{"formula": "YSi₅", "sg": "P1, No. 1", "xc": "r²SCAN", "net moment [μB/formula unit]": 0.00}
{"formula": "LiCa₂ZnAsTe₂", "sg": "R3m, No. 160", "xc": "HSE06", "net moment [μB/formula unit]": 0.00}
{"formula": "DyRh₂Si₂", "sg": "I4/mmm, No. 139", "xc": "PBEsol+U+SOC", "remark": "other calculations of this phase find no net moment", "net moment [μB/formula unit]": 5.06}
{"formula": "CaBi", "sg": "P63/mmc", "xc": "rev-vdW-DF2", "net moment [μB/formula unit]": 0.00}